DFT results

the Nb-W-Pt compound NbWPt14 (P4/mmm, No. 123) was studied in r²SCAN, where its density of states at the Fermi level equals 0.78 per eV per atom.
Within r²SCAN, the Zr-Ti-In compound Zr3Ti2In3 (P63/mcm, No. 193) is found to have a heat of formation of -0.3 eV/atom.
Within r²SCAN, the Y-Ni-Sn compound YNiSn2 (Immm, No. 71) is found to have a wavelength of the dip in R(λ) of 400 nm and a reflectivity at the dip of 47 %.
Within r²SCAN, the Zn-Ga-Al compound Zn2Ga3Al2 (Immm, No. 71) is found to have an ε′(633 nm) of -37 and an ε_2 at 633 nm of 35.
Within HSE12s, a (010) slab of silver manganese oxide (AgMnO4) (P21/c, No. 14) (8.3 Å thick film) is found to have a calculated minimum direct band gap of 1.758 eV.
Hole carriers in Ba-In compound BaIn2 (Imma, No. 74) was studied in r2SCAN with spin–orbit coupling (remark: The undoped crystal's own electrons and holes change the coefficient by 10 μV/K or more up to 10²¹ per cm³ at 300 K, up to 10²¹ at 600 K and up to 10²¹ at 900 K, and the second set's often at heavier doping and lower temperature too. Those values hang on the overlap, and on giving electrons and holes the same relaxation time. r2SCAN can close a real gap. HSE06 gives these bands no gap), where its largest ratio of power factor to scattering time at room temperature equals 1.1 ×10¹⁰ W/(m K² s), its largest ratio of power factor to scattering time at 600 K equals 2.5 ×10¹⁰ W/(m K² s) and its largest ratio of power factor to scattering time at 900 K equals 3.6 ×10¹⁰ W/(m K² s).
Within HSE, Sr2PoO4 (Pbam) is found to have a calculated band-gap energy of 2.2 eV.
Within r2SCAN0, barium iron fluoride (BaFeF4) (Cmc21, No. 36) is found to have a μ_spin(Fe) of 3.45 μ_B. In the lab, BaFeF4 (Cmc21) shows an ordered moment of 4.1 μB (for Fe, 4.2 K).
Al0.53B0.47O1.186N0.209 glass was studied in r2SCAN+rVV10 (remark: a learned potential made the glass), where its average Al Born effective charge Z* equals 2.79 e, its average B Born effective charge Z* equals 2.10 e, its average N Born effective charge Z* equals -1.96 e and its average O Born effective charge Z* equals -1.73 e.
Within r2SCAN+rVV10, Ag3Sb2F18 (P21/c, No. 14) is found to have an E above hull of 0.0 meV atom⁻¹, an E_coh of 3.24 eV/atom, a D_calc of 4.87 g/cm³ and an E_form (SOC) of -1.884 eV/atom.
Germanium on the silicon site (10-fold site) in yttrium silicide (Y5Si3) (Fmmm, No. 69) (1/12 substitution) was studied in r²SCAN (remark: doubtful), where its unit-cell parameter c equals 13.58 Å.
manganese palladium telluride (Mn2PdTe6) (P-31m, No. 162) was studied in r2SCAN+rVV10, where its heat of formation equals -0.4 eV/atom.
Within r²SCAN, the Y-Cr-Ga compound YCrGa5 (P4/mmm, No. 123) is found to have a net spin moment of 0.4 μB/atom.
NiSi(111) (Pnma) deposited on Zr2N2S(0001) (P63/mmc) was studied in r2SCAN+rVV10 (remark: this method failed a lab check: work of separation), where its work per unit area to separate the interface into two free surfaces equals 2.01 J m⁻².
Within r2SCAN+rVV10 shifted to the HSE06 gap, C10H10Cl6OZr (P-1, No. 2) is found to have a direct absorption edge (α = 1 μm⁻¹) of 3.71 eV, a calculated optical absorption onset relative to E_g of 0.03 eV, a direct absorption edge (α = 10 μm⁻¹) of 3.78 eV, an α at 589 nm (direct transitions only) of 0.00 per μm and a theoretical maximum power conversion efficiency of a 0.5 μm thick solar cell from direct absorption of 0.5 %.
SrGa2Sb2O7 (R32, No. 155) was studied in r²SCAN, where its E above hull equals 32 meV atom⁻¹, its E_coh equals 4.72 eV/atom, its D_calc equals 4.77 g/cm³ and its E_form (SOC) equals -2.009 eV/atom.